Computed values

compound; space group; functional; remark; result
Co₃Sb₄O₆F₆; R3, no. 146; r2SCAN; -; "Neel temperature 99 K; mean field temperature 160 K; Curie Weiss temperature -172 K; magnon bandwidth 28 meV; fastest magnon speed 10 km/s"
ScMnNiP₂; I-4m2, no. 119; r2SCAN; With all its spins parallel, the crystal lies 7.8 meV per spin above this order in r2SCAN, which is far less than in the model. So its spins don't follow the model, and none of these values can be relied on; "Neel temperature 529 K; mean field temperature 663 K; Curie Weiss temperature 415 K; magnon bandwidth 149 meV; fastest magnon speed 24 km/s"
LaCrIrO6; P-31c; r2SCAN; -; "Neel temperature 278 K; mean field temperature 673 K; Curie Weiss temperature -793 K; magnon bandwidth 155 meV; fastest magnon speed 45 km/s; slowest magnon speed 6.7 km/s"
Ba₂ThRuO₆; C2/m, no. 12; r2SCAN; -; "Neel temperature 85 K; mean field temperature 109 K; Curie Weiss temperature -87 K; magnon bandwidth 31 meV; fastest magnon speed 17 km/s; slowest magnon speed 13 km/s"